Calculated properties

* Li$_{2}$ZnSiSe$_{4}$ (Pc): HSE06 with spin-orbit coupling band gap with spin-orbit coupling in HSE06 3.68 eV, spin splitting at the valence edge in HSE06 1 meV, Rashba coefficient of the valence edge in HSE06 0.10 eV Å, share of the valence edge's spins on one axis in HSE06 100 %, overall share of the valence edge's spins on one axis in HSE06 100 %, spin splitting at the conduction edge in HSE06 10 meV
* SrSnAs2 (I4/mcm): HSE06 with spin-orbit coupling band gap with spin-orbit coupling in HSE06 0.38 eV, spin splitting at the valence edge in HSE06 0.000 meV, Rashba coefficient of the valence edge in HSE06 0.00 eV Å, spin splitting at the conduction edge in HSE06 0.000 meV, Rashba coefficient of the conduction edge in HSE06 0.00 eV Å, valley splitting of the valence edge in HSE06 0.000 meV